Task: estimate the MACE-MPA-0 (machine-learned potential) result for Ba2PbSnO6 (P4/mmm).
Answer: unit-cell volume (Z = 1) 155.9 Å³

Task: estimate the DFT-PBEsol result for Nb5Mo4Cu (P4/mmm).
Answer: unit cell volume (10 atoms) 159.9 Å³

Task: estimate the DFT-r2SCAN result for Mg2SnHg2Te5 (R3m).
Answer: unit cell volume (hexagonal axes) 851.9 Å³ and number of formula units Z 3

Q: What does DFT-r2SCAN give for tetragonal V2BiLuO8 (No. 82)?
A: The unit cell volume is 288.0 Å³ and the number of formula units Z is 2.

Task: estimate the PET-OMat-S (machine-learned potential) result for rhombohedral CuPdSiGe3 (No. 160).
Answer: unit-cell volume (hexagonal axes) 313.1 Å³ and number of atoms in the cell 18

Q: What does DFT-HSE06 give for cubic NiTaSi (No. 216)?
A: The unit cell volume is 177.5 Å³, the number of atoms in the cell is 12 and the volume per atom is 14.79 Å³.

Q: What does r²SCAN+D4 give for BiSeCl (Pnma)?
A: The cell volume V (12 atoms) is 337.8 Å³ and the volume per atom is 28.15 Å³.

Q: What does DFT-PBEsol give for orthorhombic Al2Ni3Y (No. 65)?
A: The volume of the conventional unit cell is 174.1 Å³ and the number of formula units Z is 2.

Task: estimate the DFT-PBEsol result for tetragonal AuPd2La (No. 123).
Answer: unit-cell volume 75.13 Å³ and number of formula units Z 1

Q: What does DFT-PBEsol give for monoclinic Sc4GeSe2O (No. 10)?
A: The unit cell volume is 140.8 Å³, the number of atoms in the cell is 8 and the volume per atom is 17.60 Å³.

Q: What does DFT-PBEsol give for antiperovskite Lu3AlC (Pm-3m)?
A: The unit cell volume is 102.6 Å³, the number of atoms in the cell is 5 and the volume per atom is 20.51 Å³.

Task: estimate the r²SCAN+D3(BJ) result for CFN (Pmmn).
Answer: conventional cell volume (Z = 2) 101.9 Å³ and volume per atom 16.99 Å³

Task: estimate the PET-OMAD-S (machine-learned potential) result for Al2GaP2As (I-4m2).
Answer: volume of the conventional unit cell (12 atoms) 253.5 Å³

Task: estimate the PET-OMat-S (machine-learned potential) result for tetragonal NiBa2As2 (No. 139).
Answer: cell volume V (Z = 2) 340.0 Å³ and volume per atom 34.00 Å³

Q: What does BEEF-vdW give for high-pressure cubic PdF2?
A: The unit cell volume (Z = 4) is 159.1 Å³ and the volume per atom is 13.26 Å³.

Task: estimate the DFT-r2SCAN result for monoclinic VCr2S4 (No. 12).
Answer: cell volume 234.8 Å³ and number of atoms in the cell 14